CsTi4Ru10Al4As2 in #139 was studied in r2SCAN, where its total magnetic moment per formula unit equals 0.00 μB. Sr2Ru3O10 in #2 was studied in r2SCAN, where its total magnetic moment per formula unit equals 0.00 μB. In2GaTe3 in #12 was studied in HSE06, where its total magnetic moment per formula unit equals 0.00 μB. B33 HfPt in Cmcm was studied in r2SCAN, where its total magnetic moment per formula unit equals 0.00 μB. ZnBe2N2 in #186 was studied in HSE06, where its total magnetic moment per formula unit equals 0.00 μB. Si8C5N4 in #157 was studied in PBE, where its total magnetic moment per formula unit equals 0.00 μB. Within r²SCAN+rVV10, RbSbSe2 in #15 is found to have a total magnetic moment per formula unit of 0.00 μB. Within PBE, BaNi4Sn2 in #140 is found to have a total magnetic moment per formula unit of 0.00 μB. Na4Ti3Mn2O12 in P-3 was studied in PBE+U, where its total magnetic moment per formula unit equals 0.00 μB. WMo2Cr in P4mm was studied in r2SCAN, where its total magnetic moment per formula unit equals 0.18 μB. Within r²SCAN+rVV10, Cs2TeBr6 in #164 is found to have a total magnetic moment per formula unit of 0.00 μB. Li3Ta3OSeSF12 in #85 was studied in r²SCANh, where its total magnetic moment per formula unit equals 0.00 μB. K2CrSe2 in #72 was studied in HSE06 (remark: not the ground state; doubtful: it relaxed to a cell whose proportions differ from the given one's by over 8%), where its total magnetic moment per formula unit equals 4.0 μB. Within PBEsol, La4GeSbTe2 in #10 is found to have a total magnetic moment per formula unit of 0.00 μB. Within rev-vdW-DF2, CdNi2Br6 in #12 (remark: another spin order may be lower) is found to have a total magnetic moment per formula unit of 4.00 μB. La2MnZnN in P4/mmm was studied in LAK, where its total magnetic moment per formula unit equals 0.00 μB. Within r2SCAN, K2CaBr4 in #55 is found to have a total magnetic moment per formula unit of 0.00 μB. CoMnV2O7 in C2 was studied in PBEsol (remark: another spin order may be lower), where its total magnetic moment per formula unit equals 7.74 μB. BaPbVO4 in Cmcm was studied in r²SCAN+rVV10 (remark: another spin order may be lower), where its total magnetic moment per formula unit equals 1.00 μB. Within r2SCAN, CeHf2N4 in Pnma is found to have a total magnetic moment per formula unit of 0.00 μB. BaMn2Sb2O in P4/mmm was studied in LDA, where its total magnetic moment per formula unit equals 0.00 μB. Within r²SCAN+rVV10, MnTe in #194 is found to have a total magnetic moment per formula unit of 0.00 μB. TiFe3N in #123 was studied in r2SCAN, where its total magnetic moment per formula unit equals 7.66 μB. Within r²SCAN+U, TlCdVF6 in Imma is found to have a total magnetic moment per formula unit of 0.00 μB. Li2CaGeO4 in #121 was studied in HSE06, where its total magnetic moment per formula unit equals 0.00 μB. Within r2SCAN, LiTiRuGe in #216 is found to have a total magnetic moment per formula unit of 0.69 μB. Within LDA, VFe3 in #221 (remark: doubtful; another spin order may be lower) is found to have a total magnetic moment per formula unit of 3.84 μB. Ti2PbC MAX phase was studied in r2SCAN, where its total magnetic moment per formula unit equals 0.00 μB. Within PBE, VNi8 in #139 is found to have a total magnetic moment per formula unit of 1.65 μB. TiVCo in #63 was studied in r2SCAN, where its total magnetic moment per formula unit equals 0.84 μB. Mo3Se4 in #166 was studied in r²SCAN+rVV10 (remark: not the ground state), where its total magnetic moment per formula unit equals 8.00 μB. rutile VO2 in #136 was studied in vdW-DF-cx, where its total magnetic moment per formula unit equals 0.99 μB.